Simulation summary

We ran r²SCAN on ScZrPd6 [P4/mmm] and found that its 3d-projected local density of states at the Fermi level per eV per scandium atom is 0.25, its 4d-projected local density of states at the Fermi level per eV per zirconium atom is 0.36 and its 4d-projected local density of states at the Fermi level per eV per palladium atom is 0.058. When a chemically disordered alloy of Cu2Hg0.75Fe0.25GeS4 [I-42m] is calculated with r²SCAN, the interaction parameter of mixing Ω_mix is 0.096 eV per shared site, the crystallographic density Dx is 5.24 g cm⁻³ and the relative excess volume V^E/V_Vegard is 0.0 %. We ran r²SCAN on CsCdScF6 [Imma] and found that its effective electron mass in the a direction is 0.57 m_e, its electron effective mass along c is 0.63 m_e and its me* along b is 0.70 m_e. We ran r2SCAN+rVV10 on C14H18Br2I2N2 [P-1] and found that its zz component of the N electric-field-gradient tensor in its principal axis system is -2.77 ×10²¹ V/m², its N quadrupolar asymmetry parameter ηQ is 0.70, its magnitude of CQ(N) is 1.37 MHz, its highest zero-field quadrupole resonance frequency of the N nuclei is 1.26 MHz, its zz component of the Br electric-field-gradient tensor in its principal axis system is 48.0 ×10²¹ V/m² and its Br quadrupolar asymmetry parameter ηQ is 0.05. When B4C(010) on top of AgInTe2(110) is calculated with r2SCAN+rVV10 with HSE06 band edges, the barrier height for holes going from the film to the substrate is -1.19 eV and the barrier height for electrons going from the substrate to the film is 1.80 eV. When HoTl(110) grown on KBr(110) is calculated with r2SCAN+rVV10, the shortest nearest-neighbour distance across the interface is 2.89 Å and the dipole-induced potential shift at the interface is 1.93 eV. We ran PET-OMAD-S (machine-learned potential) on AlIn3Cd2O8 [R-3m] and found that its incompressibility is 142 GPa. We ran r2SCAN+rVV10 on SnHg2Ag3CsAs4Se12 [P-42c] and found that its total magnetic moment per atom is 0.00 μ_B/atom. When Te(10-10) grown on TiO2(100) [P42/mnm] is calculated with r2SCAN+rVV10, the work of separation (WoS) is 0.34 J/m^2, the shortest nearest-neighbour distance across the interface is 3.07 Å and the dipole-induced potential shift at the interface is -0.61 eV. We ran r2SCAN with HSE06 band edges on the F_i defect in alpha-calcium fluoride and found that its ε(1+/0) − Ev is 0.81 eV, its Ec − ε(1+/0) is 8.64 eV, its ε(0/1-) − Ev is 2.04 eV and its Ec − ε(0/1-) is 7.41 eV. When mobile electrons in Ni2In-type strontium hydride is calculated with HSE06 + SOC, the largest ratio of power factor to scattering time at room temperature is 11 ×10¹⁰ W/(m K² s), the largest ratio of power factor to scattering time at 600 K is 30 ×10¹⁰ W/(m K² s) and the largest ratio of power factor to scattering time at 900 K is 54 ×10¹⁰ W/(m K² s). We ran r2SCAN+rVV10 on CsAsTe2 [P21/c] and found that its E above hull is 32 meV atom⁻¹, its atomization energy per atom is 2.77 eV atom⁻¹, its crystallographic density Dx is 5.03 g cm⁻³ and its formation energy per atom including spin-orbit coupling is -0.557 eV atom⁻¹.